Simulation summary

formula, symmetry, case, theory, result
CuScTiS4, Imma, -, r2SCAN, minimum Cu–S interatomic distance 2.27 angstrom; minimum Ti–S interatomic distance 2.43 angstrom; minimum Sc–S interatomic distance 2.54 angstrom
BaMn3(CO3)4, R32, -, r2SCAN+U, 5p orbital population per Ba atom (occupied states) 5.9; normalized first moment of the occupied Ba 5p projected density of states about the VBM -11.43 eV; 3d orbital population per Mn atom (occupied states) 5.2; normalized first moment of the occupied Mn 3d projected density of states about the VBM -2.29 eV; 2p orbital population per C atom (occupied states) 1.4; normalized first moment of the occupied C 2p projected density of states about the VBM -7.09 eV
"P-4m2 AlInAs2(001) [zincblende (100)] with an I-42d CuAlTe2(001) overlayer, fit 4", -, -, r2SCAN+rVV10, shortest interatomic distance across the interface 2.35 angstrom
AgBi2CuO2S2, P-4m2, -, r2SCAN, E(VB) − E(VB−1) 0.44 eV
MgCu4As2, P42/mnm, -, r2SCAN, mean Bader atomic volume of magnesium 6.6 Å^3; mean Bader atomic volume of copper 12.7 Å^3; mean Bader atomic volume of arsenic 23.1 Å^3
YGaO3(100) surface, C2/c, "top layer Ga, then O and 2 O, from the bulk band edges", HSE06, surface ionization potential (IP) 8.63 eV
TiSn2O4, P42/mbc, "oxygen-site fluorine (F_O), 8h site at (0.1, 0.62, 0)", r2SCAN with HSE06 band edges, (0/+) thermodynamic transition level above the valence band edge 1.40 eV; (0/+) thermodynamic transition level below the conduction band edge 0.55 eV
Zr2S, Pnnm, at T = 600 K, r2SCAN, 3rd-order/2nd-order force ratio in percent for thermal displacements with classical statistics 20; percentage contribution of four-phonon processes to the scattering of heat-carrying phonons 4; coherences' conductivity κ_C as a percentage of total lattice thermal conductivity 10
BaPaZnP3, P21/m, -, r2SCAN+rVV10, theoretical direct gap E_g^dir 1.07 eV; theoretical E_gap with SO coupling 0.99 eV
Co4Pt3, I4/mmm, -, r2SCAN, "plasma frequency ω_p 6.77 eV; v_F,rms 5.50 ×10⁵ m/s; λ × ρ_0 7.14 ×10⁻¹⁶ Ω m²; minimum plasma frequency 5.38 eV; ω_p,max 7.37 eV; product of resistivity and electron mean free path along the most favourable axis 5.82 ×10⁻¹⁶ Ω m²"
NbNi3, Pmmn, -, r2SCAN, plasma energy ħω_p along a 3.7 eV; plasma energy ħω_p in the b direction 3.9 eV; plasma energy along the c axis 2.8 eV
Li3YI6, C2, -, r2SCAN+rVV10, 4d orbital population per Y atom (occupied states) 1.8; 5p orbital population per I atom (occupied states) 5.5; normalized first moment of the occupied I 5p projected density of states about the VBM -1.37 eV
tetragonal PbWO4, -, -, r2SCAN, 2p orbital population per O atom (occupied states) 4.8; normalized first moment of the occupied O 2p projected density of states about the VBM -2.70 eV
La3IrAu2, C2/m, -, r2SCAN, Fermi-level density of states g(E_F) in the presence of SOC 0.56 per eV per atom
Na3NiO2, P42/mnm, -, rSCAN, total magnetic moment per atom 0.17 μB per atom
IrCr2SbO8, Cmmm, uniaxial strain ∥ [001]: +0.75%, PBEsol, V/N 10.4 Å3/atom